DFT results

With r2SCAN+U, we obtain for NiAlTaO6 (P2/c) a unit cell volume (72 atoms) of 720.0 Å³ and a volume per atom of 10.00 Å³.
With DFT (PBEsol), we obtain for TaMnCoAl (F-43m) a volume of the unit cell (Z = 4) of 203.0 Å³.
Calculations on Mg2GeTe4 (Pnma) with r2SCAN+rVV10 yield a volume of the unit cell (28 atoms) of 847.0 Å³.
With DFT (r2SCAN), we obtain for Ti2P (P-62m) a unit-cell volume (9 atoms) of 132.2 Å³.
Calculations on tungsten digermanide (I4/mmm) with DFT (r2SCAN) yield a unit cell volume (Z = 2) of 90.36 Å³ and a volume per atom of 15.06 Å³.
With DFT (r2SCAN), we obtain for Sb3Ga2N4As (R3m) a conventional cell volume (hexagonal axes) of 575.5 Å³, a number of formula units Z of 3 and a volume per atom of 19.18 Å³.
With DFT (LDA), we obtain for zinc-blende ZnS a unit cell volume (Z = 4) of 149.6 Å³ and a volume per atom of 18.70 Å³.
Calculations on TiV2CN2 (I4/mmm) with hybrid DFT (HSE06) yield a cell volume of 106.4 Å³ and a number of formula units Z of 2.